Computed values

According to r²SCAN with HSE06 band edges, a zirconium dopant on an yttrium site (Zr<sub>Y</sub>) in YZnAsO [P4/nmm] (remark: further charges may be stable) has an emission width at 300 K (hole capture at charge 0) of 0.35 eV.
According to r²SCAN+rVV10, AlSbO4 [P21212] has a calculated least direct gap of 2.93 eV.
According to HSE06 + spin-orbit coupling, the interface of Ge with Al<sub>0.9375</sub>Ga<sub>0.0625</sub>As, coherently strained to (110)-oriented Ge (remark: this method failed a lab check: barrier for electrons) has an electron barrier from the first layer into the second of 0.042 eV.
At the HSE level, BiGaTe<sub>3</sub> [P2<sub>1</sub>/m] shows a calculated least direct gap of 0.46 eV, a calculated band gap with spin-orbit coupling of 0.12 eV and a calculated least direct gap with spin-orbit coupling of 0.16 eV.